DFT results

Crystal, Space group, Functional, Result
HfNiIrIn, "F4̄3m, #216", DFT-r2SCAN, imaginary part of the dielectric constant due to interband transitions at 0.5 eV 113; imaginary part of the dielectric constant due to interband transitions at 0.75 eV 96; imaginary part of the dielectric constant due to interband transitions at 1 eV 35; imaginary part of the dielectric constant due to interband transitions at 1.25 eV 15; imaginary part of the dielectric constant due to interband transitions at 1.5 eV 14; imaginary part of the dielectric constant due to interband transitions at 2 eV 13
ZnGa₁₅, "P6̄m2, #187", DFT-r2SCAN, imaginary part of the dielectric constant due to interband transitions at 3 eV 6.9; imaginary part of the dielectric constant due to interband transitions at 5 eV 1.3
Au4In2SnBi, Fmmm, DFT-r2SCAN, imaginary part of the dielectric constant due to interband transitions at 0.5 eV 104; imaginary part of the dielectric constant due to interband transitions at 0.75 eV 38; imaginary part of the dielectric constant due to interband transitions at 1 eV 22; imaginary part of the dielectric constant due to interband transitions at 1.25 eV 20; imaginary part of the dielectric constant due to interband transitions at 1.5 eV 24; imaginary part of the dielectric constant due to interband transitions at 2 eV 25
BaNiRhGe₂, "I4̄m2, #119", DFT-r2SCAN, imaginary part of the dielectric constant due to interband transitions at 3 eV 10; imaginary part of the dielectric constant due to interband transitions at 5 eV 6.6
PdPt₃, "I4/mmm, #139", DFT-r2SCAN, imaginary part of the dielectric constant due to interband transitions at 0.5 eV 160; imaginary part of the dielectric constant due to interband transitions at 0.75 eV 73; imaginary part of the dielectric constant due to interband transitions at 1 eV 50; imaginary part of the dielectric constant due to interband transitions at 1.25 eV 38; imaginary part of the dielectric constant due to interband transitions at 1.5 eV 31; imaginary part of the dielectric constant due to interband transitions at 2 eV 22
Y₃Zn₂Al₉, "Immm, #71", DFT-r2SCAN, imaginary part of the dielectric constant due to interband transitions at 0.5 eV 71; imaginary part of the dielectric constant due to interband transitions at 0.75 eV 57; imaginary part of the dielectric constant due to interband transitions at 1 eV 45; imaginary part of the dielectric constant due to interband transitions at 1.25 eV 37; imaginary part of the dielectric constant due to interband transitions at 1.5 eV 36; imaginary part of the dielectric constant due to interband transitions at 2 eV 31
MnNiCuIn, "F4̄3m, #216", DFT-r2SCAN, imaginary part of the dielectric constant due to interband transitions at 0.5 eV 26; imaginary part of the dielectric constant due to interband transitions at 0.75 eV 16; imaginary part of the dielectric constant due to interband transitions at 1 eV 6.9; imaginary part of the dielectric constant due to interband transitions at 1.25 eV 19; imaginary part of the dielectric constant due to interband transitions at 1.5 eV 10; imaginary part of the dielectric constant due to interband transitions at 2 eV 9.1
Sr2Rh6P5, I4/mmm, DFT-r2SCAN, imaginary part of the dielectric constant due to interband transitions at 0.5 eV 52; imaginary part of the dielectric constant due to interband transitions at 0.75 eV 22; imaginary part of the dielectric constant due to interband transitions at 1 eV 20; imaginary part of the dielectric constant due to interband transitions at 1.25 eV 21; imaginary part of the dielectric constant due to interband transitions at 1.5 eV 23; imaginary part of the dielectric constant due to interband transitions at 2 eV 14
Sb₂Br₉, "P3̄m1, #164", r²SCAN+rVV10, imaginary part of the dielectric constant due to interband transitions at 3 eV 0.80; imaginary part of the dielectric constant due to interband transitions at 5 eV 2.2
PtZnIn₄, "P4/mmm, #123", DFT-r2SCAN, imaginary part of the dielectric constant due to interband transitions at 0.5 eV 50; imaginary part of the dielectric constant due to interband transitions at 0.75 eV 40; imaginary part of the dielectric constant due to interband transitions at 1 eV 38; imaginary part of the dielectric constant due to interband transitions at 1.25 eV 31; imaginary part of the dielectric constant due to interband transitions at 1.5 eV 25; imaginary part of the dielectric constant due to interband transitions at 2 eV 24
Ta₂Rh₃, "Fdd2, #43", DFT-r2SCAN, imaginary part of the dielectric constant due to interband transitions at 3 eV 25; imaginary part of the dielectric constant due to interband transitions at 5 eV 14
Sn3SeS3, Cmcm, r²SCAN+rVV10, imaginary part of the dielectric constant due to interband transitions at 3 eV 16; imaginary part of the dielectric constant due to interband transitions at 5 eV 8.4
Sc₄ZnGeC₂, "P6̄m2, #187", DFT-r2SCAN, imaginary part of the dielectric constant due to interband transitions at 0.5 eV 17; imaginary part of the dielectric constant due to interband transitions at 0.75 eV 19; imaginary part of the dielectric constant due to interband transitions at 1 eV 16; imaginary part of the dielectric constant due to interband transitions at 1.25 eV 19; imaginary part of the dielectric constant due to interband transitions at 1.5 eV 21; imaginary part of the dielectric constant due to interband transitions at 2 eV 15
La₅PtZn₂, "Pbam, #55", DFT-r2SCAN, imaginary part of the dielectric constant due to interband transitions at 0.5 eV 78; imaginary part of the dielectric constant due to interband transitions at 0.75 eV 64; imaginary part of the dielectric constant due to interband transitions at 1 eV 49; imaginary part of the dielectric constant due to interband transitions at 1.25 eV 36; imaginary part of the dielectric constant due to interband transitions at 1.5 eV 31; imaginary part of the dielectric constant due to interband transitions at 2 eV 21
SnBi, "Fmmm, #69", r²SCAN+rVV10, imaginary part of the dielectric constant due to interband transitions at 0.5 eV 154; imaginary part of the dielectric constant due to interband transitions at 0.75 eV 85; imaginary part of the dielectric constant due to interband transitions at 1 eV 50; imaginary part of the dielectric constant due to interband transitions at 1.25 eV 34; imaginary part of the dielectric constant due to interband transitions at 1.5 eV 22; imaginary part of the dielectric constant due to interband transitions at 2 eV 16
Mg₂Ni₂AuZn₅, "P4/mbm, #127", DFT-r2SCAN, imaginary part of the dielectric constant due to interband transitions at 3 eV 14; imaginary part of the dielectric constant due to interband transitions at 5 eV 3.9
Mg₆ZnIn₂, "P4₂/mnm, #136", DFT-r2SCAN, imaginary part of the dielectric constant due to interband transitions at 0.5 eV 118; imaginary part of the dielectric constant due to interband transitions at 0.75 eV 74; imaginary part of the dielectric constant due to interband transitions at 1 eV 58; imaginary part of the dielectric constant due to interband transitions at 1.25 eV 51; imaginary part of the dielectric constant due to interband transitions at 1.5 eV 36; imaginary part of the dielectric constant due to interband transitions at 2 eV 15
Ag₃ZnSn, "P2₁/m, #11", DFT-r2SCAN, imaginary part of the dielectric constant due to interband transitions at 3 eV 8.7; imaginary part of the dielectric constant due to interband transitions at 5 eV 3.8
ZnIn₂, "I4/mcm, #140", DFT-r2SCAN, imaginary part of the dielectric constant due to interband transitions at 3 eV 4.5; imaginary part of the dielectric constant due to interband transitions at 5 eV 0.92
Sc₂Ni₁₂P₇, "P6̄, #174", DFT-r2SCAN, imaginary part of the dielectric constant due to interband transitions at 3 eV 12; imaginary part of the dielectric constant due to interband transitions at 5 eV 7.6
Hf₄SnC₂P, "P6̄m2, #187", DFT-r2SCAN, imaginary part of the dielectric constant due to interband transitions at 0.5 eV 29; imaginary part of the dielectric constant due to interband transitions at 0.75 eV 34; imaginary part of the dielectric constant due to interband transitions at 1 eV 22; imaginary part of the dielectric constant due to interband transitions at 1.25 eV 22; imaginary part of the dielectric constant due to interband transitions at 1.5 eV 27; imaginary part of the dielectric constant due to interband transitions at 2 eV 20
Mg4AgZn3, R-3m, DFT-r2SCAN, imaginary part of the dielectric constant due to interband transitions at 3 eV 5.2; imaginary part of the dielectric constant due to interband transitions at 5 eV 1.5
CuAl2Se4, P-42m, DFT-r2SCAN, imaginary part of the dielectric constant due to interband transitions at 3 eV 0.53; imaginary part of the dielectric constant due to interband transitions at 5 eV 7.1
Sr₃Al₄Ge₂, "P6̄2m, #189", DFT-r2SCAN, imaginary part of the dielectric constant due to interband transitions at 0.5 eV 34; imaginary part of the dielectric constant due to interband transitions at 0.75 eV 29; imaginary part of the dielectric constant due to interband transitions at 1 eV 29; imaginary part of the dielectric constant due to interband transitions at 1.25 eV 39; imaginary part of the dielectric constant due to interband transitions at 1.5 eV 29; imaginary part of the dielectric constant due to interband transitions at 2 eV 23
Zr6Co2Ag, Immm, DFT-r2SCAN, imaginary part of the dielectric constant due to interband transitions at 3 eV 16; imaginary part of the dielectric constant due to interband transitions at 5 eV 8.3
BaAgBi₃, "Pmn2₁, #31", r²SCAN+rVV10, imaginary part of the dielectric constant due to interband transitions at 3 eV 12; imaginary part of the dielectric constant due to interband transitions at 5 eV 6.0
Ca₄RuIr₂, "C2/m, #12", DFT-r2SCAN, imaginary part of the dielectric constant due to interband transitions at 0.5 eV 6.5; imaginary part of the dielectric constant due to interband transitions at 0.75 eV 4.6; imaginary part of the dielectric constant due to interband transitions at 1 eV 10; imaginary part of the dielectric constant due to interband transitions at 1.25 eV 13; imaginary part of the dielectric constant due to interband transitions at 1.5 eV 13; imaginary part of the dielectric constant due to interband transitions at 2 eV 16
LaMnRuC₂, "I4̄m2, #119", DFT-r2SCAN, imaginary part of the dielectric constant due to interband transitions at 0.5 eV 17; imaginary part of the dielectric constant due to interband transitions at 0.75 eV 20; imaginary part of the dielectric constant due to interband transitions at 1 eV 29; imaginary part of the dielectric constant due to interband transitions at 1.25 eV 28; imaginary part of the dielectric constant due to interband transitions at 1.5 eV 25; imaginary part of the dielectric constant due to interband transitions at 2 eV 18
Nb₂RuIr₅, "Pbam, #55", DFT-r2SCAN, imaginary part of the dielectric constant due to interband transitions at 3 eV 40; imaginary part of the dielectric constant due to interband transitions at 5 eV 13
LaRuGe₃, "I4mm, #107", DFT-r2SCAN, imaginary part of the dielectric constant due to interband transitions at 3 eV 14; imaginary part of the dielectric constant due to interband transitions at 5 eV 11
PtAl4Ge, P4/mmm, DFT-r2SCAN, imaginary part of the dielectric constant due to interband transitions at 3 eV 31; imaginary part of the dielectric constant due to interband transitions at 5 eV 9.4
La₃Pd₄In₂, "C2/m, #12", DFT-r2SCAN, imaginary part of the dielectric constant due to interband transitions at 3 eV 10; imaginary part of the dielectric constant due to interband transitions at 5 eV 8.1